Simulation summary

crystal & symmetry & theory & result \\
\hline
tetragonal intermetallic Pd$_2$Ag & #139 & r²SCAN & imaginary part of the dielectric constant due to interband transitions at 3 eV 9.8; imaginary part of the dielectric constant due to interband transitions at 5 eV 4.8 \\
orthorhombic intermetallic V$_2$W$_5$Mo & #55 & r²SCAN & imaginary part of the dielectric constant due to interband transitions at 0.5 eV 33; imaginary part of the dielectric constant due to interband transitions at 0.75 eV 31; imaginary part of the dielectric constant due to interband transitions at 1 eV 35; imaginary part of the dielectric constant due to interband transitions at 1.25 eV 35; imaginary part of the dielectric constant due to interband transitions at 1.5 eV 32; imaginary part of the dielectric constant due to interband transitions at 2 eV 24 \\
monoclinic Nb$_4$CS$_5$ & #12 & r²SCAN & imaginary part of the dielectric constant due to interband transitions at 0.5 eV 5.1; imaginary part of the dielectric constant due to interband transitions at 0.75 eV 7.5; imaginary part of the dielectric constant due to interband transitions at 1 eV 9.6; imaginary part of the dielectric constant due to interband transitions at 1.25 eV 13; imaginary part of the dielectric constant due to interband transitions at 1.5 eV 14; imaginary part of the dielectric constant due to interband transitions at 2 eV 19 \\
tetragonal intermetallic CrMnCo$_2$ & #139 & r²SCAN & imaginary part of the dielectric constant due to interband transitions at 0.5 eV 32; imaginary part of the dielectric constant due to interband transitions at 0.75 eV 34; imaginary part of the dielectric constant due to interband transitions at 1 eV 47; imaginary part of the dielectric constant due to interband transitions at 1.25 eV 36; imaginary part of the dielectric constant due to interband transitions at 1.5 eV 29; imaginary part of the dielectric constant due to interband transitions at 2 eV 34 \\
Ag3SnTe4 & I-42m & r²SCAN+rVV10 & imaginary part of the dielectric constant due to interband transitions at 0.5 eV 10; imaginary part of the dielectric constant due to interband transitions at 0.75 eV 10; imaginary part of the dielectric constant due to interband transitions at 1 eV 4.1; imaginary part of the dielectric constant due to interband transitions at 1.25 eV 3.3; imaginary part of the dielectric constant due to interband transitions at 1.5 eV 5.7; imaginary part of the dielectric constant due to interband transitions at 2 eV 4.5 \\
cubic intermetallic TiFe$_4$Pt & #216 & r²SCAN & imaginary part of the dielectric constant due to interband transitions at 0.5 eV 69; imaginary part of the dielectric constant due to interband transitions at 0.75 eV 60; imaginary part of the dielectric constant due to interband transitions at 1 eV 64; imaginary part of the dielectric constant due to interband transitions at 1.25 eV 39; imaginary part of the dielectric constant due to interband transitions at 1.5 eV 38; imaginary part of the dielectric constant due to interband transitions at 2 eV 29 \\
trigonal CaMgPt$_2$Si$_2$ (calcium magnesium platinum silicide) & #164 & r²SCAN & imaginary part of the dielectric constant due to interband transitions at 3 eV 8.6; imaginary part of the dielectric constant due to interband transitions at 5 eV 6.5 \\
tetragonal LuNi$_2$B$_2$C (lutetium nickel borocarbide) & #139 & r²SCAN & imaginary part of the dielectric constant due to interband transitions at 3 eV 14; imaginary part of the dielectric constant due to interband transitions at 5 eV 5.7 \\
tetragonal intermetallic Th$_2$Hg & #140 & r²SCAN & imaginary part of the dielectric constant due to interband transitions at 3 eV 7.8; imaginary part of the dielectric constant due to interband transitions at 5 eV 5.4 \\
Zr6InSn & P-6m2 & r²SCAN & imaginary part of the dielectric constant due to interband transitions at 3 eV 14; imaginary part of the dielectric constant due to interband transitions at 5 eV 7.3 \\
Y3Ni4Ge2Si2 & Immm & r²SCAN & imaginary part of the dielectric constant due to interband transitions at 0.5 eV 26; imaginary part of the dielectric constant due to interband transitions at 0.75 eV 21; imaginary part of the dielectric constant due to interband transitions at 1 eV 22; imaginary part of the dielectric constant due to interband transitions at 1.25 eV 21; imaginary part of the dielectric constant due to interband transitions at 1.5 eV 16; imaginary part of the dielectric constant due to interband transitions at 2 eV 17 \\
tetragonal intermetallic Pd$_3$ZnAl$_2$ & #123 & r²SCAN & imaginary part of the dielectric constant due to interband transitions at 0.5 eV 74; imaginary part of the dielectric constant due to interband transitions at 0.75 eV 21; imaginary part of the dielectric constant due to interband transitions at 1 eV 9.0; imaginary part of the dielectric constant due to interband transitions at 1.25 eV 4.3; imaginary part of the dielectric constant due to interband transitions at 1.5 eV 2.6; imaginary part of the dielectric constant due to interband transitions at 2 eV 2.4 \\